Calculated properties

With dielectric-dependent PBE0, we obtain for amorphous La0.9Sn0.1O1.55 on GaN (remark: a learned potential made the glass) a calculated insulator gap of 4.792 eV.